DFT results

Within DFT-r2SCAN, Ge (germanium) [Cmcm, No. 63] is found to have a lowest q = 0 optical phonon frequency ν_opt (minus sign if imaginary) of 31.37 cm⁻¹, an average linear thermal expansion coefficient at 300 K of 5.317 ×10⁻⁶ K⁻¹, a Gruneisen gamma at 300 K of 0.647, a heat capacity at 300 K under constant pressure of 23.14 J/(mol K) and a 298.15 K entropy of 32.42 J/(mol K). In the lab, Ge (Fd-3m) shows a Grüneisen parameter of 0.72 (at normal volume (V/V0 = 1)). In the lab, Ge (cubic, Fd-3m) shows a linear thermal expansion coefficient of 5.7 10⁻⁶/K and a standard entropy of 31.09 J/(mol K) (298.15 K). In the lab, Ge (diamond, Fd-3m) shows a heat capacity of 22.5 J/(mol K) (273 to 373 K).
Ta2Ni9Ge [P4/mmm, No. 123] was studied in DFT-r2SCAN, where its energy above the convex hull equals 54 meV per atom, its cohesive energy E_c equals 5.39 eV per atom, its total DOS at the Fermi energy equals 0.69 per eV per atom, its band-structure Sommerfeld coefficient γ_band equals 19.7 mJ/(mol K²), its mass density equals 11.35 g/cm³ and its DFT+SOC formation energy equals -0.260 eV per atom.
Cu2TlInSe4 [I-4, No. 82] was studied in DFT-PBEsol, where its average linear thermal expansion coefficient at 300 K equals 6.798 ×10⁻⁶ K⁻¹, its Gruneisen gamma at 300 K equals 0.751, its heat capacity at 300 K under constant pressure equals 192.72 J/(mol K) and its 298.15 K entropy equals 330.08 J/(mol K).
Within DFT-r2SCAN, SrCaMgAl [F-43m, No. 216] is found to have an energy above the convex hull of 68 meV per atom, a cohesive energy E_c of 2.41 eV per atom, a total DOS at the Fermi energy of 0.56 per eV per atom, a band-structure Sommerfeld coefficient γ_band of 5.32 mJ/(mol K²) and a mass density of 2.44 g/cm³.
Within r2SCAN, harmonic, Mg16Cd7SnTe8Se16 [Pm, No. 6] is found to have an upper-to-lower edge frequency ratio of the lowest phonon band gap (r2SCAN, 1 if no gap) of 1.3, a zero-point energy E_ZP from r2SCAN phonons of 29.0 meV per atom and a r2SCAN vibrational entropy at 298 K of 1824 J/(mol K).
AlB2-type niobium diboride (NbB2) [P6/mmm, No. 191] was studied in PBEsol+DMFT, where its electronic specific heat coefficient equals 2.607 mJ/(mol K²). Measurements on it find a Sommerfeld coefficient of 2.331 mJ/(mol K²).
Within DFT-r2SCAN, YbAg2Se2 [P-3m1, No. 164] is found to have an energy above the convex hull of 50 meV per atom, a cohesive energy E_c of 3.53 eV per atom, a total DOS at the Fermi energy of 0.30 per eV per atom, a band-structure Sommerfeld coefficient γ_band of 3.60 mJ/(mol K²), a mass density of 7.93 g/cm³ and a DFT+SOC formation energy of -0.953 eV per atom.
Within PBEsol+DMFT, Ti2RhC [R-3m] is found to have an electronic specific heat coefficient of 7.224 mJ/(mol K²).